Ru3W (space group Pm-3m, No. 221); HSE06 hybrid DFT (remark: doubtful: it includes the strain energy of another functional's geometry); energy relative to the P63/mmc phase: 56.92 meV atom⁻¹